Simulation summary

Compound	Symmetry	Case	Method	Volume [Å³/atom]
Sr2Co2OSe2F2	I4/mmm	at a pressure of 12 GPa	DFT-HSE06	13.9
BaReO4	I4_1/a	-	DFT-r2SCAN	17.0
SrCaAgSn	F-43m	-	DFT-r2SCAN	28.9
OsSbS	P2_1/c	-	DFT-r2SCAN	18.7
Rb2AgRhF6	Fm-3m	-	DFT-PBEsol	16.0
La2Ni2GeP	Amm2	-	DFT-PBEsol	19.5
Ba2SrF6	Immm	-	DFT-r2SCAN	18.6
Ba2IrPtO6	Fm-3m	-	CHGNet 0.3.0 (machine-learned potential)	14.7